Computed values

## antifluorite diiridium phosphide (110)/c-BN(110)
r2SCAN+rVV10 with HSE06 band edges results
remark: this method failed a lab check: a barrier's change between two metals on one substrate
E_c − E_F at the interface: 3.25 eV
E_F − E_v at the interface: 2.54 eV

## Fm-3m Pt(111) on Fd-3m C(110), fit 3
r2SCAN+rVV10 with HSE06 band edges results
remark: this method failed a lab check: a barrier's change between two metals on one substrate
E_c − E_F at the interface: 4.02 eV
E_F − E_v at the interface: 1.29 eV
measured: Pt on C (diamond): Schottky barrier for holes 2 eV (oxidised surface, boron-doped)

## L21 Co2FeAl(111)/hexagonal molybdenum diselenide (0001)
r2SCAN+rVV10 with HSE06 band edges results
remark: this method failed a lab check: a barrier's change between two metals on one substrate
E_c − E_F at the interface: 0.566 eV
E_F − E_v at the interface: 0.835 eV

## orthorhombic hafnium monosilicide (110)/orthorhombic dicalcium stannide (001)
r2SCAN+rVV10 with HSE06 band edges results
remark: this method failed a lab check: a barrier's change between two metals on one substrate
E_c − E_F at the interface: 0.35 eV
E_F − E_v at the interface: 0.03 eV

## niobium monoxide/aluminum nitride (000-1) contact
r2SCAN with HSE06 band edges results
remark: this method failed its lab check
E_c − E_F at the interface: 1.84 eV
E_F − E_v at the interface: 3.77 eV

## silver(001)–lithium phosphate (010) interface
r2SCAN+rVV10 with HSE06 band edges results
E_c − E_F at the interface: 4.03 eV

## marcasite-type copper diselenide (010)/triclinic In4Sn3O12(001)
r2SCAN+rVV10 with HSE06 band edges results
remark: this method failed a lab check: a barrier's change between two metals on one substrate
E_c − E_F at the interface: -0.04 eV
E_F − E_v at the interface: 2.82 eV

## titanium monosilicide/gallium antimonide (100) contact
r2SCAN with HSE06 band edges results
remark: this method failed a lab check: a barrier's change between two contacts on one III–V crystal; this method failed a lab check: a barrier's change between two nitrides or other such compounds on Si or Ge
E_c − E_F at the interface: 0.39 eV
E_F − E_v at the interface: 0.15 eV